compound; space group; case; theory; result
ZrPt2Cu; I4/mmm, #139; -; r2SCAN; E_form -0.90 eV per atom
Mn2CoZn; P4mm; +1.5% biaxial strain in the (100) plane, other dimensions held; r2SCAN; "density of states within about 0.2 eV of the Fermi energy 0.676 states/eV per atom; Fermi velocity averaged over the Fermi surface 2.915 10⁵ m/s; spin polarization near the Fermi level -46.36 %; maximum local spin moment 4.044 Bohr magnetons; total energy per atom referenced to zero strain 3.800 meV/atom; mean biaxial stress (tension positive) 2.694 GPa"